SrB2S4 (R-3), +1% biaxial strain in the (0001) plane | HSE06 | electron effective mass: 1.33 m_e
VSiO3 (C2/c) | r²SCAN+U | electron effective mass: 0.47 m_e
CuTaF6 (R-3) | r2SCAN | electron effective mass: 6.50 m_e
KNa2P (Pmmn) | SCAN+rVV10 | electron effective mass: 0.15 m_e
BaSnV2O8 (C2/m) | r2SCAN | electron effective mass: 3.10 m_e
HfSn3S3Se5 (P3m1) | LDA | electron effective mass: 0.38 m_e
CsSr2PuO5 (Immm) | r2SCAN | electron effective mass: 38.00 m_e
ordered MgHf0.5Zr0.5N2 (P2/m) | HSE06 (remark: doubtful) | electron effective mass: 0.35 m_e
Rb2Zn3SiP4 (C222) | r2SCAN | electron effective mass: 0.29 m_e
K3Sr2AmO6 (C2/m) | r2SCAN | electron effective mass: 6.80 m_e
RbNa2MnH6 (P2_1/c) | r2SCAN | electron effective mass: 1.80 m_e
Co2IO6 (P2/m) | r²SCAN+U | electron effective mass: 5.00 m_e
NaNpP2O7 (C2) | r2SCAN | electron effective mass: 16.00 m_e
La2SeSO6Cl2 (Pm) | r2SCAN (remark: doubtful: two programs disagree under PBEsol) | electron effective mass: 3.50 m_e
FrLa2F7 (Cmmm) | r2SCAN | electron effective mass: 0.60 m_e
TlTaO4 (P2/c) | HSEsol | electron effective mass: 0.67 m_e
NaTaBr6 (C2/m) | r²SCAN+D3(BJ) (remark: doubtful) | electron effective mass: 1.36 m_e
Rb(H2SeO3)(HSeO3) (P212121) | r2SCAN | electron effective mass: 8.80 m_e
Mg3WN4 (C2/m) | r2SCAN | electron effective mass: 1.25 m_e
Y3O3Te (R-3) | r2SCAN | electron effective mass: 0.73 m_e
CsIn5S8 (C2/m) | r2SCAN | electron effective mass: 0.22 m_e
YLuNb2O8 (Cm) | r²SCAN+D3(BJ)-ATM | electron effective mass: 1.22 m_e
Mg2Ni3O8 (C2/m) | r²SCAN+U | electron effective mass: 1.80 m_e
KNaGdTaO5 (P4/nmm) | r2SCAN | electron effective mass: 0.92 m_e